Calculated properties

Crystal & Symmetry & Functional & Energy relative to the most stable decomposition products [meV/atom] \\
\hline
ordered Cs$_{0.5}$Li$_{0.5}$F & #15 & r²SCAN & -3 \\